{"compound": "gadolinium bismuth oxide Gd2Bi2O7", "space_group": "Fd-3m", "method": "DFT (r2SCAN)", "closest Bi–O contact distance [Å]": 2.21, "closest Gd–O contact distance [Å]": 2.36}
{"compound": "CrMnFe2", "space_group": "Immm", "method": "DFT (r2SCAN)", "ω_p [eV]": 3.89, "RMS Fermi velocity [×10⁵ m/s]": 4.39, "ρ·λ [×10⁻¹⁶ Ω m²]": 15.5, "minimum plasma frequency [eV]": 2.73, "largest intraband plasma frequency [eV]": 4.57, "resistivity × MFP along the best axis [×10⁻¹⁶ Ω m²]": 12.2}
{"compound": "Li3Mg2BrO6", "space_group": "C2/m", "method": "DFT (r2SCAN)", "electron effective mass m* [m_0]": 1.30}
{"compound": "Mg-Cu-Ag compound Mg5CuAg6", "space_group": "Immm", "method": "DFT (r2SCAN)", "unscreened intraband plasma energy [eV]": 7.51, "minimum Drude plasma frequency over polarization directions [eV]": 7.09, "energy of the lowest-lying plasmon [eV]": 8.11, "−ε_1/ε_2 at 633 nm": 1.3, "total solar absorptance of an opaque surface [%]": 17, "VLT (10 nm film) [%]": 30}
{"compound": "ordered Zr0.5Ti1.5Ni2InSb", "space_group": "C2", "method": "PET-OMat-S (machine-learned potential)", "polycrystalline shear wave velocity [km s⁻¹]": 2.958, "Debye temperature from elastic constants [K]": 373.6}
{"compound": "Ti3O4", "space_group": "P42/mnm", "method": "r²SCAN+U", "volumetric mass density [g cm⁻³]": 4.59, "decomposition energy (negative if stable) [meV per atom]": 56}
{"compound": "yttrium aluminum nitride YAl2N3", "space_group": "Cmc2_1", "method": "DFT (r2SCAN)", "formation energy [eV/atom]": -1.64}
{"compound": "Ca6Sn2ON", "space_group": "Fm-3m", "method": "PBEsol + spin-orbit coupling", "ω_p [eV]": 2.6, "⟨v_F²⟩^(1/2) [×10⁶ m/s]": 0.34, "total density of states at E_F (spin up + spin down) [per eV per atom]": 0.49, "λ": 0.22, "electron–phonon transport coupling constant λ_tr": 0.27, "λ_tr-weighted median phonon energy [meV]": 15}
{"compound": "ordered Sn0.6Ge0.4S0.4Se1.6", "space_group": "P-3m1", "system": "bismuth substitutional on sulfur, site fraction 1/6", "method": "optB86b-vdW", "mean density of states in a window of roughly ±0.4 eV centred on E_F [states/eV per atom]": 0.435}
{"compound": "silver mercury fluoride AgHg3F7", "space_group": "C2/m", "method": "DFT (r2SCAN)", "theoretical smallest valence-to-conduction band separation at the same k-point [eV]": 0.31, "theoretical E_g^SOC [eV]": 0.20}
{"compound": "Sr-Rh-Ga compound SrRh2Ga2", "space_group": "Fddd", "method": "DFT (r2SCAN)", "EFG V_zz (Sr) [×10²¹ V/m²]": -6.90, "Sr-site field-gradient asymmetry parameter": 0.84, "abs(C_Q) for Sr [MHz]": 50.9, "maximum strontium nuclear quadrupole resonance (NQR) frequency [MHz]": 7.98, "EFG V_zz (Rh) [×10²¹ V/m²]": 9.18}
{"compound": "ZrSbSe", "space_group": "Immm", "method": "r²SCAN+rVV10", "rigidity modulus [GPa]": 53, "modulus of elasticity [GPa]": 132}
{"compound": "La-Cu-Zn compound LaCu2Zn", "space_group": "R-3m", "method": "DFT (r2SCAN)", "average Bader volume of La [Å^3]": 24.3, "average Bader volume of Cu [Å^3]": 17.7, "average Bader volume of Zn [Å^3]": 17.4}
{"compound": "dysprosium indium sulfide Dy3InS6", "space_group": "Pnnm", "system": "(010) face, terminated by half a layer of In over S", "method": "DFT (r2SCAN)", "surface energy per unit area [J m-2]": 0.85}
{"compound": "zinc beryllium selenide ZnBeSe2", "space_group": "P3m1", "system": "T = 300 K", "method": "DFT (r2SCAN)", "50% thermal conductivity accumulation frequency at 100 nm grain size [1/cm]": 83, "90% thermal conductivity accumulation frequency at 100 nm grain size [1/cm]": 155}
{"compound": "ordered CuIn0.5Al0.5S2", "space_group": "I-42m", "system": "magnesium substitutional on copper, in the growth environment that most promotes this defect", "method": "r²SCAN with HSE06 band edges", "energy of formation for net charge +1 with the electron chemical potential at the VBM [eV]": -0.53, "energy of formation for net charge 0 with the electron chemical potential at the VBM [eV]": 1.19}